First-principles data

TaS2 (space group R-3m), -2.4% biaxial strain in the (0001) plane, other dimensions held by r²SCAN+D3(BJ) -> DOS near EF (about ±0.2 eV) 0.436 states/eV per atom, average Fermi velocity 5.854 10⁵ m/s, E_strain 15.72 meV/atom, ⟨σ∥⟩ (tension positive) -5.632 GPa
Ti2MnFeIr2Al2 (space group P-4m2) by LDA -> DOS near EF (about ±0.2 eV) 0.613 states/eV per atom, spin polarization around the Fermi energy -65.54 %, highest spin moment of any atom 0.820 μ_B, magnetocrystalline anisotropy energy (positive for an easy axis) -0.019 meV/atom, MAE per unit volume (positive for easy-axis anisotropy) -0.236 MJ/m³, orbital moment of the most magnetic element 0.063 μ_B
Lu3IrO (space group R-3c) by r2SCAN -> DOS near EF (about ±0.2 eV) 0.826 states/eV per atom
Al3N2As (space group I-4m2), -1.5% biaxial strain in the (001) plane by PBEsol -> DOS near EF (about ±0.2 eV) 0.174 states/eV per atom, E_strain 0.652 meV/atom, ⟨σ∥⟩ (tension positive) -0.635 GPa
Nb5In2Sn (space group I4/mmm) by r2SCAN -> DOS near EF (about ±0.2 eV) 0.425 states/eV per atom
RhPdAs (space group P4/nmm), +1.6% uniaxial strain along [100], other dimensions held by r2SCAN -> DOS near EF (about ±0.2 eV) 0.147 states/eV per atom, E_strain 2.635 meV/atom, tension-positive uniaxial stress 3.332 GPa
V2Cu3Ni3 (space group Pmmm), +3.6% uniaxial strain along [010] by PBEsol -> DOS near EF (about ±0.2 eV) 1.269 states/eV per atom, spin polarization around the Fermi energy 75.68 %, highest spin moment of any atom 1.587 μ_B, E_strain 3.416 meV/atom, tension-positive uniaxial stress 3.121 GPa
La3Au2 (space group R-3c) by AM05 -> DOS near EF (about ±0.2 eV) 1.167 states/eV per atom